Simulation summary

At the GGA-PBEsol level, NaGaSnO$_4$ (sodium gallium tin oxide) (space group I$\bar{4}$, no. 82) shows a cell volume (Z = 2) of 224.2 Å³ and a volume per atom of 16.02 Å³. According to PBE+U, K2Ti4Mn2O13 (space group C2/m) has a cell volume (Z = 2) of 543.5 Å³ and a volume per atom of 12.94 Å³.